Simulation summary

| Crystal | Space group | Case | Functional | Remark | Result |
|---|---|---|---|---|---|
| Ti4Si2CN | P-3m1 | - | hybrid DFT (HSE06) | - | computed electronic band gap 0.0 eV |
| Ca5Ge3O11 | P-1 | O vacancy defect, 2i site at (0.29, 0.99, 0.1), under the growth conditions most favorable for the defect | r²SCAN with HSE06 band edges | further charges may be stable | formation energy with the Fermi level at midgap 0.90 eV |